β-gallium(III) oxide (No. 12), Hf_Ga–S_O complex / DFT-HSE06 / binding energy of the complex (energy released on pairing) for E_F at midgap: -0.56 eV / binding energy of the complex (energy released on pairing) for E_F at the CBM: -0.56 eV / binding energy of the complex (energy released on pairing) for neutral pair from neutral constituents: -0.56 eV